DFT results

With r2SCAN, we obtain for trigonal Fe8TiW3 [P3m1] a DOS(EF) of 0.87 per eV per atom. Calculations on rhombohedral MnRu4V3 [R-3m] with r2SCAN yield a DOS(EF) of 0.56 per eV per atom. Calculations on rhombohedral Ge2Pd6Pt [R-3m] with r2SCAN yield a DOS(EF) of 0.41 per eV per atom. With r2SCAN, we obtain for monoclinic Mo5Ti4 [C2/m] a DOS(EF) of 1.05 per eV per atom. Calculations on tetragonal Mo4Ta3Ti [P4/mmm] with r2SCAN yield a DOS(EF) of 1.02 per eV per atom. Calculations on tetragonal AlPdRhZr [I-4m2] with r2SCAN yield a DOS(EF) of 0.23 per eV per atom. With r2SCAN+rVV10, we obtain for hexagonal CuRh2Sr4Zn [P-6m2] a DOS(EF) of 0.68 per eV per atom. With r2SCAN, we obtain for trigonal C2HfSc3Se2 [P3m1] a DOS(EF) of 0.29 per eV per atom. Calculations on rhombohedral Al7Au3Sc [R-3c] with r2SCAN yield a DOS(EF) of 0.19 per eV per atom. With r2SCAN, we obtain for tetragonal Bi2IrO6 [P42/mnm] a DOS(EF) of 0.17 per eV per atom. Calculations on orthorhombic CLa3S2 [Fddd] with r2SCAN yield a DOS(EF) of 0.29 per eV per atom. With r2SCAN, we obtain for tetragonal AgLaOSb [P4/nmm] a DOS(EF) of 0.26 per eV per atom.